Computed values

crystal	space group	case	functional	remark	result
V3Te4	C2/m, #12	+3% shear, axes [100] and [010]	PBEsol+DMFT	-	long-time d-shell moment in the paramagnet (maximum over sites) 2.342 μB; largest instantaneous d-shell magnetic moment 2.765 μB
La4PdPt3Si4	P1	C2 order	PBEsol+DMFT	-	long-time d-shell moment in the paramagnet (maximum over sites) 0.020 μB; largest instantaneous d-shell magnetic moment 0.740 μB; mass enhancement m*/m 1.001
TiAu2	I4/mmm, #139	-	PBEsol+DMFT	-	long-time d-shell moment in the paramagnet (maximum over sites) 0.388 μB; largest instantaneous d-shell magnetic moment 1.680 μB
Ni4N (tetranickel nitride)	Pm-3m, #221	-0.8% (001) biaxial strain	PBEsol+DMFT	-	long-time d-shell moment in the paramagnet (maximum over sites) 0.787 μB; largest instantaneous d-shell magnetic moment 1.068 μB
CuCrTe2	R-3m, #166	-	PBEsol+DMFT	-	long-time d-shell moment in the paramagnet (maximum over sites) 3.418 μB; largest instantaneous d-shell magnetic moment 3.612 μB
LiMgFeO3	Imm2, #44	under uniaxial strain of -1.5% in the [001] direction	PBEsol+DMFT	-	long-time d-shell moment in the paramagnet (maximum over sites) 4.700 μB; largest instantaneous d-shell magnetic moment 4.726 μB
FeNi4	Immm, #71	-1.5% (100) biaxial strain	PBEsol+DMFT	-	long-time d-shell moment in the paramagnet (maximum over sites) 2.328 μB; largest instantaneous d-shell magnetic moment 2.639 μB
Ti6InGaO2	Amm2, #38	-	PBEsol+DMFT	-	long-time d-shell moment in the paramagnet (maximum over sites) 0.255 μB; largest instantaneous d-shell magnetic moment 1.653 μB; mass enhancement m*/m 1.276
HfZr2NbN4	Pmmm, #47	-	PBEsol+DMFT	-	long-time d-shell moment in the paramagnet (maximum over sites) 0.131 μB; largest instantaneous d-shell magnetic moment 1.615 μB; mass enhancement m*/m 1.056
Nb2VRh	P4/mmm, #123	-	PBEsol+DMFT	-	long-time d-shell moment in the paramagnet (maximum over sites) 0.234 μB; largest instantaneous d-shell magnetic moment 1.823 μB; mass enhancement m*/m 1.196
CaCuPtO4	Imma	neutral Cu vacancy, 28-atom cell	PBEsol+DMFT	-	long-time d-shell moment in the paramagnet (maximum over sites) 0.947 μB; largest instantaneous d-shell magnetic moment 0.990 μB
HfTiIn	P4/nmm, #129	at the lattice parameters of HfZrIn	PBEsol+DMFT	-	long-time d-shell moment in the paramagnet (maximum over sites) 0.308 μB; largest instantaneous d-shell magnetic moment 1.669 μB; mass enhancement m*/m 1.185
Hf3VCo4	P4/mmm	-	PBEsol+DMFT	-	long-time d-shell moment in the paramagnet (maximum over sites) 0.637 μB; largest instantaneous d-shell magnetic moment 2.012 μB; mass enhancement m*/m 1.788
Co2B (dicobalt boride)	I4/mcm, #140	under uniaxial strain of +1% in the [110] direction	PBEsol+DMFT	-	long-time d-shell moment in the paramagnet (maximum over sites) 0.436 μB; largest instantaneous d-shell magnetic moment 1.487 μB; mass enhancement m*/m 1.741
Rh4Co5Ni	P-6m2	+1% uniaxial strain along [11-20]	PBEsol+DMFT	-	long-time d-shell moment in the paramagnet (maximum over sites) 0.960 μB; largest instantaneous d-shell magnetic moment 1.690 μB; mass enhancement m*/m 2.187
RhPd5 (110)	P4/mmm, #123	t_film = 3.9 Å	PBEsol+DMFT	-	long-time d-shell moment in the paramagnet (maximum over sites) 0.577 μB; largest instantaneous d-shell magnetic moment 1.384 μB; mass enhancement m*/m 1.440
Cu4SSeTe2	P3m1, #156	+2% (10-10) biaxial strain	PBEsol+DMFT	-	long-time d-shell moment in the paramagnet (maximum over sites) 0.029 μB; largest instantaneous d-shell magnetic moment 0.477 μB; mass enhancement m*/m 1.016
MnFe2Pd	I4/mmm, #139	-	PBEsol+DMFT	not the ground state	long-time d-shell moment in the paramagnet (maximum over sites) 3.446 μB; largest instantaneous d-shell magnetic moment 3.626 μB
Ba2CuO4	I4/mmm	-	PBEsol+DMFT	-	long-time d-shell moment in the paramagnet (maximum over sites) 0.000 μB; largest instantaneous d-shell magnetic moment 0.887 μB; mass enhancement m*/m 1.069
Ca2RuN2	I4/mmm, #139	-	PBEsol+DMFT	-	long-time d-shell moment in the paramagnet (maximum over sites) 0.305 μB; largest instantaneous d-shell magnetic moment 1.472 μB; mass enhancement m*/m 1.247
V4In2CN	P-3m1, #164	-	PBEsol+DMFT	-	long-time d-shell moment in the paramagnet (maximum over sites) 0.311 μB; largest instantaneous d-shell magnetic moment 1.874 μB
MnFeAl2	Cmcm, #63	-	PBEsol+DMFT	-	long-time d-shell moment in the paramagnet (maximum over sites) 2.131 μB; largest instantaneous d-shell magnetic moment 2.612 μB
Co5Pt2PdNi2	P4/mmm, #123	-	PBEsol+DMFT	-	long-time d-shell moment in the paramagnet (maximum over sites) 1.551 μB; largest instantaneous d-shell magnetic moment 1.850 μB; mass enhancement m*/m 3.753
wolframite nickel(II) tungstate	-	+2% (001) biaxial strain	PBEsol+DMFT	not the ground state	long-time d-shell moment in the paramagnet (maximum over sites) 1.867 μB; largest instantaneous d-shell magnetic moment 1.906 μB